DFT results

PBEsol+DMFT predicts that hexagonal MoAl2 (P6422) has an electronic specific-heat coefficient γ of 4.464 mJ/(mol K²).
PBEsol+DMFT gives tetragonal Ca2NbO4 (I4/mmm) an electronic specific-heat coefficient γ of 10.850 mJ/(mol K²).
PBEsol+DMFT gives rhombohedral Ti2CuAl3 (R-3m) an electronic specific-heat coefficient γ of 18.882 mJ/(mol K²).
PBEsol+DMFT gives TiPtS2Te2 (P1) an electronic specific-heat coefficient γ of 1.992 mJ/(mol K²).
PBEsol+DMFT gives trigonal V2Pt3S6Se4 (P3m1) (at the lattice parameters of Nb2Pt3S6Se4) an electronic specific-heat coefficient γ of 68.32 mJ/(mol K²).
PBEsol+DMFT predicts that monoclinic VSn3S3Se5 (Pm) has an electronic specific-heat coefficient γ of 23.68 mJ/(mol K²).
PBEsol+DMFT predicts that Co2AgCu3 (P4/mmm) (on the lattice of Pt2AgCu3) has an electronic specific-heat coefficient γ of 116.58 mJ/(mol K²).
PBEsol+DMFT predicts that tetragonal Ti2CoCu (P4/mmm) has an electronic specific-heat coefficient γ of 18.456 mJ/(mol K²).
PBEsol+DMFT predicts that trigonal HfV3C2N2 (P3m1) has an electronic specific-heat coefficient γ of 22.344 mJ/(mol K²).
PBEsol+DMFT gives CaMn2Si2N (I4/mmm) (remark: not the ground state) an electronic specific-heat coefficient γ of 107.64 mJ/(mol K²).
PBEsol+DMFT gives monoclinic Nb2Ni (C2/m) an electronic specific-heat coefficient γ of 6.846 mJ/(mol K²).
PBEsol+DMFT predicts that Nb6CN2 (P-31m) has an electronic specific-heat coefficient γ of 8.640 mJ/(mol K²).
PBEsol+DMFT predicts that trigonal BaIrRhO6 (P-31m) has an electronic specific-heat coefficient γ of 24.012 mJ/(mol K²).
PBEsol+DMFT gives orthorhombic Cr2W (Fmmm) an electronic specific-heat coefficient γ of 5.310 mJ/(mol K²).
PBEsol+DMFT predicts that ZrNi2P2 (P-3m1) has an electronic specific-heat coefficient γ of 12.625 mJ/(mol K²).
PBEsol+DMFT predicts that tetragonal Ti2NbWN2 (P4mm) has an electronic specific-heat coefficient γ of 16.122 mJ/(mol K²).